Simulation summary

compound; space group; functional; result
TbAgPo2; P2_12_12_1; r²SCAN; "conventional cell volume (16 atoms) 514.2 Å³; volume per atom 32.14 Å³"
InGa2Al3P6; Cm; PBE; "conventional cell volume 528.2 Å³; number of atoms in the cell 24"
NaZrS2; R-3m; r²SCAN; conventional cell volume (hexagonal axes, Z = 3) 237.6 Å³
TiBi2Sb; Cmc2_1; r²SCAN; "conventional cell volume (16 atoms) 406.6 Å³; volume per atom 25.41 Å³"
ZnGa2SnN4; Pm; HISS; conventional cell volume (Z = 1) 97.23 Å³
BiSbSeTe2; P21/m; PBE+D3(BJ); conventional cell volume (Z = 2) 309.8 Å³
MoPt; P4/mmm; PBEsol; "conventional cell volume 29.79 Å³; number of formula units Z 1; volume per atom 14.90 Å³"
Ba3HfSe5; P-62m; r²SCAN; "conventional cell volume 278.6 Å³; number of atoms in the cell 9; volume per atom 30.96 Å³"
orthorhombic PdGe; -; PET-OMat-S (machine-learned potential); "conventional cell volume 133.0 Å³; number of formula units Z 4"
InGaAsSb; R3m; LDA; "conventional cell volume (hexagonal axes) 333.9 Å³; number of formula units Z 3"
ZrTiS4; Imma; PBEsol; "conventional cell volume 495.6 Å³; number of formula units Z 4"
LiAsSe2; P4/mmm; PET-OMAD-S (machine-learned potential); conventional cell volume (Z = 1) 76.90 Å³
BeMnAlO4; P2_1; r2SCAN+U; conventional cell volume (Z = 4) 246.1 Å³
MgCdSn2As4; I-4; r2SCAN+rVV10; conventional cell volume (16 atoms) 442.2 Å³
ZrWC; Fmmm; PET-MAD-S 1.6 (machine-learned potential); conventional cell volume (Z = 8) 316.2 Å³
Pd2InTi; P4/mmm; HSE06; "conventional cell volume 66.66 Å³; number of atoms in the cell 4"
Hf5Tl2B8; P-3m1; r²SCAN; "conventional cell volume 190.2 Å³; number of atoms in the cell 15"
Al4Br7; R-3m; r²SCAN; "conventional cell volume (hexagonal axes) 2122 Å³; number of formula units Z 6"
Fe2NiB2; P4/mbm; PBEsol; "conventional cell volume 82.60 Å³; number of formula units Z 2"
Ta2In3; P4/m; HISS; conventional cell volume (Z = 2) 196.6 Å³
CuC32N8F16; P-1; r²SCAN; "conventional cell volume (Z = 1) 715.4 Å³; volume per atom 12.55 Å³"
RuAl7; Cmmm; SG4; "conventional cell volume (16 atoms) 240.5 Å³; volume per atom 15.03 Å³"
LiAlO2; P4_12_12; PBE; "conventional cell volume 171.7 Å³; number of formula units Z 4"
Fe6AlSn; P4/mmm; r²SCAN; "conventional cell volume 103.8 Å³; number of atoms in the cell 8"
Ca4Au6In2Al7Ga; I-42m; PET-OMat-S (machine-learned potential); "conventional cell volume 849.5 Å³; number of formula units Z 2; volume per atom 21.24 Å³"
KNaSe; P4/nmm; PBEsol; "conventional cell volume 170.1 Å³; number of formula units Z 2"
IrPtCuAl3; Pmm2; PBEsol; conventional cell volume (6 atoms) 97.47 Å³
Ag3AuAl2; Amm2; MACE-MPA-0 (machine-learned potential); conventional cell volume (12 atoms) 201.7 Å³
SrSnZr2O6; P4/mmm; PBEsol; "conventional cell volume 140.7 Å³; number of formula units Z 1; volume per atom 14.07 Å³"
Ag2Ga2S3Se; R3m; rVV10; "conventional cell volume (hexagonal axes) 590.2 Å³; number of formula units Z 3; volume per atom 24.59 Å³"
HfTiSi2; Pmc21; SevenNet-l3i5 (machine-learned potential); "conventional cell volume 129.6 Å³; number of formula units Z 2"
RhCu2Ag; P2/m; PBEsol; conventional cell volume (4 atoms) 53.44 Å³